Simulation summary

1. CsBeAs [C2/m, #12]: GW (G₀W₀@PBE) computed minimum vertical band gap 2.590 eV
2. SrTl(100) (Pm-3m) on top of copper(100) (Fm-3m), lattice match 4: r2SCAN+rVV10 separation work 2.11 J m⁻², shortest film–substrate distance 2.54 Å, work function difference (SrTl minus Cu) -0.656 eV
3. BaCa6Mg [R-3m, #166]: r2SCAN interband ε2 at 0.5 eV 93, interband ε2 at 0.75 eV 48, interband ε2 at 1 eV 26, interband ε2 at 1.25 eV 16, interband ε2 at 1.5 eV 10, interband ε2 at 2 eV 5.2
4. PdAu8Zn2 [C2/m, #12]: r2SCAN density of states at the Fermi energy 0.30 per eV per atom
5. BiInO3 [Pcca, #54]: r2SCAN effective mass of electrons 0.34 mₑ
6. ordered SrSe0.75S0.25 [R-3m, #166], H interstitial: DD-RSH-CAM (+/-) charge transition level above the VBM 2.35 eV, (+/-) charge transition level below the CBM 1.43 eV
7. LaYGe3 [Cmcm]: r2SCAN density of states at the Fermi energy 0.60 per eV per atom
8. YBi2O4F [P4/mmm]: r2SCAN + SOC undoped conductivity σ divided by scattering time τ at 900 K 0.00060 ×10¹⁸ per Ω m s
9. tetragonal GeO2, complex of As at the Ge position and Al at the Ge position: HSE06 Eb for Al_{Ge}⁻ + As_{Ge}⁺ → (Al_{Ge}–As_{Ge})⁰ (isolated defects minus complex) 0.45 eV
10. C17H11LaO11 [P-1]: r2SCAN+rVV10 shifted to the HSE06 gap refractive index for 589 nm light polarised at an angle of 46° to the b-axis 1.58, RI at 589 nm (33° from the c axis) 1.96, RI at 589 nm (vibration direction 33° from a) 1.98
11. VCl2·2H2O [C2/m, #12]: r2SCAN+U+rVV10 energy above the hull (EAH) 0.0 meV/atom, crystal density 2.39 g cm⁻³
12. Ca11Fe2N10 [Cm, #8], at T = 600 K: r2SCAN Λ_median of heat-carrying phonons 8.7 nm, median group speed of heat-conducting phonon modes 3.0 km/s, τ_median of heat-conducting phonons 2.8 ps
13. BiScS3 [R3c, #161]: r2SCAN compression modulus 63 GPa
14. HfTiPtS6 [P3m1]: rVV10 compression modulus 44 GPa
15. ZrNi2Si2 [P4/nmm]: r2SCAN mean atoms-in-molecules (AIM) charge on Zr 1.71 e, mean atoms-in-molecules (AIM) charge on Ni -1.05 e, mean atoms-in-molecules (AIM) charge on Si 0.20 e
16. ScGa2 [Imma, #74]: r2SCAN shear modulus G 56 GPa, Young's modulus 139 GPa
17. BaMg2P2 [P-3m1, #164], La at the Ba position, optimal growth conditions for forming the defect: r2SCAN+rVV10 with HSE06 band edges defect formation energy E^f for a mid-gap Fermi level -0.48 eV
18. melt-quenched amorphous Cu3Zr: r2SCAN (remark: a learned potential made the glass; some cells are partly ordered; this method failed its lab check) total thermal conductivity λ at T = 100 K 2.06 W/m-K, total thermal conductivity λ at T = 150 K 2.91 W/m-K, total thermal conductivity λ at T = 200 K 3.71 W/m-K, total thermal conductivity λ at T = 250 K 4.51 W/m-K, total thermal conductivity λ at T = 400 K 6.89 W/m-K, total thermal conductivity λ at T = 500 K 8.47 W/m-K
19. HgV2Cl4 [C2/m, #12]: r2SCAN+U+rVV10 V-site μ_spin magnitude (incl. SOC) 2.47 Bohr magnetons
20. BaCaSnSb2 [Cmc21, #36]: r2SCAN+rVV10 computed band-gap energy 0.27 eV
21. ordered SrIn0.5Ga1.5 [Cm, #8]: r2SCAN Vzz at the In nucleus -2.51 ×10²¹ V/m², In-site field-gradient asymmetry parameter 0.41, absolute value of the nuclear quadrupole coupling constant of indium 46.8 MHz, highest zero-field quadrupole resonance frequency of the In nuclei 7.70 MHz
22. TiAu2Ga [P4/mmm]: LDA (VWN) near-Fermi-level density of states (DOS, window half-width ≈ 0.2 eV) 0.945 states/eV per atom, mean Fermi velocity ⟨vF⟩ 3.873 10⁵ m/s, largest local magnetic moment (spin contribution) 0.000 Bohr magnetons
23. Ca6Co3ScO12 [C2, #5]: r2SCAN+U and HSE06 high-frequency dielectric constant 4.37, refractive index 2.09, birefringence magnitude 0.268, reflectance in the transparent region below the gap 0.124, electronic contribution to the polarizability 31.5 Å³ per formula unit, maximum polar-mode LO frequency ωLO 678 1/cm
24. CrSnSe3 [P21/m, #11]: r2SCAN+rVV10 shear modulus G 21.2 GPa, Young's modulus 54.0 GPa, ν 0.27, crystal density 5.78 g cm⁻³, bulk modulus 34.1 GPa, universal anisotropy 2.8